First-principles data

a rocksalt CsF(110) slab (half a plane of CsF termination above CsF) was studied in r²SCAN, where its out-of-plane displacement of outer cesium atoms (positive away from the slab centre) equals -0.12 Å and its out-of-plane displacement of outer fluorine atoms (positive away from the slab centre) equals -0.26 Å.